{"formula": "Zn2PtNi", "sg": "Pmmn", "xc": "r2SCAN", "states at Fermi level with spin-orbit coupling [per eV per atom]": 0.35, "cohesive energy with spin-orbit coupling [eV/atom]": 3.58}
{"formula": "CaBi(AsO4)2", "sg": "I-4", "xc": "r2SCAN", "states at Fermi level with spin-orbit coupling [per eV per atom]": 0.44}
{"formula": "URb2Cs3O6", "sg": "C2/m", "xc": "r2SCAN", "states at Fermi level with spin-orbit coupling [per eV per atom]": 0.36}
{"formula": "Pb3FeCa5", "sg": "P63/mcm", "xc": "r2SCAN", "states at Fermi level with spin-orbit coupling [per eV per atom]": 0.55}
{"formula": "InCuPtY", "sg": "F-43m", "xc": "r2SCAN", "states at Fermi level with spin-orbit coupling [per eV per atom]": 0.47}
{"formula": "NiWP", "sg": "P-62m", "xc": "r2SCAN", "states at Fermi level with spin-orbit coupling [per eV per atom]": 0.76, "cohesive energy with spin-orbit coupling [eV/atom]": 5.52}
{"formula": "Sc5HfSb6", "sg": "C2/m", "xc": "r2SCAN+rVV10", "states at Fermi level with spin-orbit coupling [per eV per atom]": 0.24}
{"formula": "SnMg15", "sg": "P-6m2", "xc": "r2SCAN", "states at Fermi level with spin-orbit coupling [per eV per atom]": 0.40}
{"formula": "disilicon tritelluride", "sg": "P-31m", "xc": "r2SCAN+rVV10", "states at Fermi level with spin-orbit coupling [per eV per atom]": 0.42}
{"formula": "Hf2VAuN", "sg": "P4/mmm", "xc": "r2SCAN", "states at Fermi level with spin-orbit coupling [per eV per atom]": 0.32}
{"formula": "Pb5HgLi2", "sg": "Cmcm", "xc": "r2SCAN", "states at Fermi level with spin-orbit coupling [per eV per atom]": 0.41}
{"formula": "Au3AgCs4", "sg": "Pmm2", "xc": "r2SCAN", "states at Fermi level with spin-orbit coupling [per eV per atom]": 0.05}